DFT results

* Pd5 Sb1 Tb1 [P4/mmm]: r2SCAN formation energy E_f of the most favorable swap defect between two different elements 2.14 eV
* In1 Na1 Te2 [I4/mcm]: r2SCAN+rVV10 formation energy E_f of the most favorable swap defect between two different elements 1.98 eV